Computed values

[r²SCAN+D3(BJ)] Pd₃Ag (Cmmm), substitutional Cd on the Pd site (next to 4 Ag and 8 Pd), 1 of 27 replaced: density of states within about 0.4 eV of the Fermi level = 0.915 states/eV per atom
[optB88-vdW] CsLiTeBr₄Cl₂ (C2), at 8 GPa (remark: doubtful): electron effective mass = 1.13 electron masses
[HSE06] C₁₂H₁₄Cu₃N₁₆O₆ (P1̄): calculated band gap = 2.52 eV
[r²SCAN] ScGeSbO₆ (P4₂nm): electron density of states mass = 0.38 m_e, effective density of conduction states at 300 K = 5.8e+18 per cm³, distance to the next conduction band = 1.04 eV, hole mass = 1.8 m_e, hole density of states mass = 1.7 m_e, effective density of valence states at 300 K = 5.8e+19 per cm³
[r²SCAN] Mg₂NiPt (Cmmm): plasma frequency = 6.30 eV, rms Fermi velocity = 9.70 ×10⁵ m/s, resistivity times mean free path = 12.4 ×10⁻¹⁶ Ω m², lowest plasma frequency = 5.69 eV, highest plasma frequency = 7.33 eV, resistivity times mean free path along best axis = 8.63 ×10⁻¹⁶ Ω m²
[vdW-DF2] Ni₅Cu₇ (P3m1), (0001)-plane biaxial strain: +2.4%: magnetic moment = 0.14 μB per atom
[r²SCAN+rVV10 shifted to the HSE06 gap] BS₂F₃ (C2/c): calculated onset above band gap = 0.00 eV, onset of direct absorption at 10 per μm = 3.41 eV, direct absorption at 589 nm = 0.00 per μm, efficiency of an ideal solar cell 0.5 μm thick by direct absorption = 1.9 %
[HSE06] Ge3Si2C (P3m1): calculated band gap = 0.00 eV
[r²SCAN+rVV10] C₁₇H₁₆N₂ (P1̄): energy above hull = 181 meV/atom, cohesive energy = 5.08 eV/atom, density = 1.30 g/cm³
[PBEsol+D3(BJ)] Ga₃Al₂P₂Sb₃(010) surface (Cm), 8.3 Å thick layer: surface electron affinity = 3.99 eV
[r²SCAN] Mn₄As₃P (Pmm2): electrons per atom (filled shells, Mn 3d) = 5.5, band centre from the Fermi level (filled shells, Mn 3d) = -3.42 eV, electrons per atom (filled shells, As 4s) = 1.8, band centre from the Fermi level (filled shells, As 4s) = -11.56 eV, electrons per atom (filled shells, As 4p) = 3.9, band centre from the Fermi level (filled shells, As 4p) = -3.73 eV
[r²SCAN shifted to the HSE06 gap] Na₅H₇Se₄O₁₈ (P1̄): onset of direct absorption at 1 per μm = 6.35 eV, calculated onset above band gap = 0.63 eV, onset of direct absorption at 10 per μm = 6.92 eV, direct absorption at 589 nm = 0.00 per μm, efficiency of an ideal solar cell 0.5 μm thick by direct absorption = 0.0 %